First-principles data

MoWAl₂Co₄ (space group Amm2); PBEsol; conventional cell volume 195.8 Å³; number of formula units Z 2; volume per atom 12.24 Å³
Li₇Ho₂Ir₄B₆ (space group P4/mbm); PBEsol; cell volume V (Z = 2) 455.6 Å³
NdIrSi₃ (space group I4mm); r2SCAN; volume of the conventional unit cell (Z = 2) 176.9 Å³
ZrPd₉Sn₂ (space group P4/mmm); r2SCAN; unit cell volume (12 atoms) 192.1 Å³
SrVAlS₄ (space group P4/nbm); r2SCAN; unit cell volume (Z = 2) 338.0 Å³
MnAlGe (space group I4mm); r2SCAN; unit cell volume (6 atoms) 76.52 Å³
PdI₂Br (space group C2); r²SCAN+rVV10; cell volume V 980.5 Å³; number of formula units Z 8
ilmenite-type calcium metastannate; r2SCAN; volume of the unit cell (hexagonal axes, 30 atoms) 401.1 Å³
HfZrTi₂O₈ (space group P422); r2SCAN; volume of the conventional unit cell (12 atoms) 125.3 Å³
CsHoMnSe₃ (space group Cmcm); PBE; volume of the unit cell 753.6 Å³; number of atoms in the cell 24
orthorhombic dicalcium germanide; PBEsol; unit cell volume 323.9 Å³; number of formula units Z 4
Mo2Co3Ag (space group P-6m2); r2SCAN; volume of the conventional unit cell 81.45 Å³; number of atoms in the cell 6
Ca₃VS₄ (space group Pm-3m); PBEsol; volume of the unit cell 163.4 Å³; number of formula units Z 1; volume per atom 20.43 Å³
titanium (Ti) (space group Im-3m); PBE; unit-cell volume (2 atoms) 34.33 Å³
AgHg₂Nb₃O₁₀ (space group P3m1); HSEsol; unit cell volume (64 atoms) 841.0 Å³
TaAl₄ (space group I4/m); SOGGA; unit-cell volume 159.0 Å³; number of formula units Z 2; volume per atom 15.90 Å³
LiZrNO (space group P-6m2); PBEsol; volume of the unit cell 48.19 Å³; number of atoms in the cell 4
CrV₂O₅ (space group C2/c); r2SCAN; volume of the unit cell (Z = 4) 321.6 Å³
2H-copper(I) gallium oxide; PET-OMAD-S (machine-learned potential); conventional cell volume 87.27 Å³; number of atoms in the cell 8; volume per atom 10.91 Å³
Pt₂NiZn (space group Cmmm); HSE06; cell volume 108.1 Å³; number of atoms in the cell 8
BeZnS₂ (space group P-4m2); PBE; unit cell volume (4 atoms) 68.76 Å³; volume per atom 17.19 Å³
LaNi₉Ge₄ (space group I4/mcm); PBE; cell volume 751.0 Å³; number of formula units Z 4
RhPdBi4 (space group P4/mmm); r²SCAN-L; unit-cell volume 156.5 Å³; number of atoms in the cell 6
Y5Cu3 (space group P-1); r2SCAN; conventional cell volume 400.6 Å³; number of formula units Z 2; volume per atom 25.04 Å³